Calculated properties

When Ba₃Fe₂Ga₂Al₂O₁₂ in P2₁ is calculated with r2SCAN+U, the largest local spin moment inside an integration sphere is 3.76 Bohr magnetons, the mean spin-splitting energy over the uppermost 1 eV of the occupied bands is 0.012 eV, the splitting between spin-up and spin-down bands averaged over the bottom 1 eV of empty states is 0.002 eV and the energy difference E_non-AM − E_AM between the most stable non-altermagnetic and altermagnetic orders is 0.0 meV per magnetic atom.
When the point defect N(O) in BaAg₂O₂ in I4₁/amd is calculated with r2SCAN with HSE06 band edges, the ZPL for capture of a valence-band hole (initial charge state -1) is 1.54 eV, the lattice relaxation energy for hole capture by the -1 charge state is 0.45 eV, the average phonon energy for hole capture in charge state -1 is 36 meV, the S (Huang–Rhys, lower bound) for h⁺ capture at q = -1 is 12.5, the classical activation energy for non-radiative capture of a hole by the defect with charge -1 is 0.65 eV and the luminescence band maximum for radiative capture of a hole by the defect with charge -1 is 1.09 eV.